First-principles data

## IrSb (P63/mmc)
DFT-r2SCAN results
formation energy per atom: -0.23 eV atom⁻¹

## RuCo₂Ni (P6̄m2)
SevenNet-l3i5 (machine-learned potential) results
G_Hill: 75.07 GPa
E_Hill: 199.6 GPa
elastic stiffness constant C11: 307.9 GPa
elastic stiffness constant C12: 177.4 GPa
elastic stiffness constant C13: 113.2 GPa
elastic stiffness constant C33: 332.6 GPa

## ZrHfS₃Te (Cm)
r²SCAN+D3(BJ) results
mean atomic volume: 25.0 Å³ per atom

## MgCd4Te3S2 (Cm)
PBE0 results
computed band gap: 2.27 eV

## YNbSn (P4/nmm)
DFT-r2SCAN results
number of electrons in occupied 5p states per Sn atom: 3.1
occupied Sn 5p band centre relative to E_F: -2.45 eV

## Mo₄Co₂NiPt (Pmm2)
DFT-PBEsol results
min. optical phonon freq. at Γ (imag. as negative): 44.99 cm^-1

## KV₂Br₆ (C2/m)
r²SCAN+U+rVV10 results
current spin polarization: 100 %

## Ca₂Rh₃Zn (R3̄m), -1% axial strain in the [0001] direction
DFT-r2SCAN results
mean transverse strain ε_trans: 0.256 %

## Sc₅CuGa₄ (P4/mmm)
DFT-r2SCAN results
N(E_F): 0.56 per eV per atom

## Y₃MgPd₃ (Cmcm)
DFT-r2SCAN results
zz component of the Mg electric-field-gradient tensor in its principal axis system: 2.59 ×10²¹ V/m²
asymmetry parameter η of the Mg EFG tensor: 0.17
abs(C_Q) for Mg: 12.5 MHz
maximum magnesium nuclear quadrupole resonance (NQR) frequency: 3.72 MHz

## Hg₃Zn₂Se₅ (Cm)
DFT-r2SCAN results
remark: doubtful: the gap is so narrow that the bands may be crossed or inverted
computed E_g (direct): 0.111 eV

## SrMg₅Si₂ (Immm)
DFT-r2SCAN results
mean atomic volume: 22.9 Å³ per atom

## CaLa₃Zn₄ (P4/mmm)
DFT-r2SCAN results
Re ε_r at 633 nm wavelength: -5.7
imaginary relative permittivity (2nk) at 633 nm: 21

## erbium antimonide/3C-SiC(110)
DFT-r2SCAN results
interface energy E_int: 2.49 J/m2

## amorphous Hf67Al33 oxide
r²SCAN+rVV10 results
remark: a learned potential made the glass
specific mass: 7.79 g cm⁻³

## Y₂MnIr₄P₃ (P4̄m2)
r²SCAN + spin-orbit coupling results
Mn orbital moment for magnetization along the c axis: 0.040 Bohr magnetons
m_L(Mn) with spins along the a direction: 0.050 Bohr magnetons